MACE-MPA-0 (machine-learned potential) predicts that BaAs3 (P21/c, no. 14) has a volume of the conventional unit cell (16 atoms) of 472.5 Å³. PET-OMat-S (machine-learned potential) predicts that strontium hafnium oxide (P4mm, no. 99) has a volume of the conventional unit cell (5 atoms) of 70.87 Å³. r²SCAN+rVV10 predicts that HfSiF8 (P-1) has a volume of the conventional unit cell (80 atoms) of 1101 Å³. r²SCAN+D4 predicts that LaSbSe4 (P21/m, no. 11) has a volume of the conventional unit cell (12 atoms) of 301.9 Å³.